C7H10N2O2 (P-1, no. 2) / r2SCAN+rVV10 / mean Bader basin volume (C) 8.6 Å³ / mean Bader basin volume (H) 6.0 Å³ / mean Bader basin volume (O) 15.7 Å³ / mean Bader basin volume (N) 16.3 Å³
Mg8Be8PbSn15P32 (P1, no. 1) / r2SCANh / volume 22.2 Å³/atom
BaMn3Ti18O38 (P-1, no. 2) / r2SCAN+U / elastic constant (C11) 275 GPa / elastic constant (C12) 120 GPa / elastic constant (C13) 129 GPa / elastic constant (C22) 296 GPa / elastic constant (C23) 129 GPa / elastic constant (C33) 293 GPa
SbAt3 (R-3), sheet, 1 layer / r2SCAN+D3(BJ) / cleavage energy 0.22 J/m2
TiRu3O8 (Immm, no. 71) / r2SCAN / density 6.28 g/cm³ / energy above competing phases 43 meV/atom / cohesive energy 5.54 eV/atom / states at Fermi level 0.21 per eV per atom
YPd2AgGa2 (P-3m1, no. 164) / r2SCAN / states at the Fermi level per eV per atom of its element (Y 4d) 0.64 / states at the Fermi level per eV per atom of its element (Pd 4d) 0.23 / states at the Fermi level per eV per atom of its element (Ag 4d) 0.076 / states at the Fermi level per eV per atom of its element (Ga 4s) 0.068 / states at the Fermi level per eV per atom of its element (Ga 4p) 0.49
ScZrZn2 (P4/mmm, no. 123), (110) face, film thickness 9.2 Å / BLYP / surface energy 1.22 J/m2
Eu2TlIn3 (P3m1, no. 156) / r2SCAN / states at Fermi level with spin-orbit coupling 0.25 per eV per atom